Calculated properties

hexagonal zirconium chromium aluminum silicide (Zr3CrAl3Si2) (space group P-62m, hexagonal) / PBEsol+DMFT / electronic heat capacity coefficient: 43.578 mJ/(mol K²)
CuNb2S5O (space group P1), +4.5% uniaxial strain along [010] / PBEsol+DMFT / electronic heat capacity coefficient: 7.110 mJ/(mol K²)
rhombohedral Ni-Au-Al compound NiAuAl2 (space group R3m, rhombohedral) / PBEsol+DMFT / electronic heat capacity coefficient: 5.960 mJ/(mol K²)
hexagonal titanium niobium germanide (TiNbGe) (space group P-62m, hexagonal) / PBEsol+DMFT / electronic heat capacity coefficient: 4.851 mJ/(mol K²)
orthorhombic manganese iron boride (MnFeB2) (space group Imm2, orthorhombic) / PBEsol+DMFT / electronic heat capacity coefficient: 10.192 mJ/(mol K²)